Computed values

Q: What does r2SCAN meta-GGA give for monoclinic Y2Fe2Ge2C in C2/m?
A: The bulk elastic modulus is 104 GPa.

Task: estimate the r2SCAN meta-GGA result for triclinic yttrium iron tungsten oxide Y16FeW7O48 in P1.
Answer: bulk elastic modulus 147 GPa

Q: What does r2SCAN meta-GGA give for trigonal PtAg2 intermetallic in P-3m1?
A: The bulk elastic modulus is 154 GPa.

Q: What does r2SCAN meta-GGA give for Al2TeO6 in P321?
A: The bulk elastic modulus is 212 GPa.

Q: What does r2SCAN+rVV10 give for CsFe4HC13O13 in Cc?
A: The bulk elastic modulus is 12 GPa.

Q: What does r2SCAN meta-GGA give for Er2Mo3Si4 in P21/c?
A: The bulk elastic modulus is 169 GPa.

Q: What does HSE06 hybrid DFT give for tetragonal Ta2WTi intermetallic in P4/mmm?
A: The bulk elastic modulus is 192 GPa.

Task: estimate the r2SCAN meta-GGA result for monoclinic RbEu(SeO4)2 in C2/m.
Answer: bulk elastic modulus 18 GPa

Task: estimate the r2SCAN+U result for tetragonal FeSc(AsO4)2 in I-4m2.
Answer: bulk elastic modulus 166 GPa

Task: estimate the r2SCAN meta-GGA result for Rb2CaBr2I2 in I4/mmm.
Answer: bulk elastic modulus 15 GPa

Task: estimate the r2SCAN meta-GGA result for orthorhombic Ca2Cu2Ga intermetallic in Immm.
Answer: bulk elastic modulus 55 GPa

Q: What does r2SCAN meta-GGA give for tetragonal lanthanum copper phosphide La2Cu6P5 in I4/mmm?
A: The bulk elastic modulus is 106 GPa.

Task: estimate the rVV10 result for monoclinic ordered InSe1.25S0.75 in Cm.
Answer: bulk elastic modulus 36 GPa

Task: estimate the r2SCAN+U result for orthorhombic Mo2O4(PO4) in P2_12_12_1.
Answer: bulk elastic modulus 65 GPa

Task: estimate the r2SCAN meta-GGA result for Heusler YMgZn2.
Answer: bulk elastic modulus 66 GPa

Q: What does r2SCAN meta-GGA give for tetragonal strontium palladium arsenide SrPd2As2 in P4/nmm?
A: The bulk elastic modulus is 96 GPa.